Q: What does r2SCAN shifted to the HSE06 gap give for YAcNpO6 [P-31c]?
A: The static index of refraction (electronic only) is 1.97, the high-frequency dielectric constant ε_∞ is 3.87, the real refractive index (589 nm) is 2.01, the double refraction at long wavelengths is 0.108, the birefringence Δn at 589 nm is 0.117 and the V_d is 31.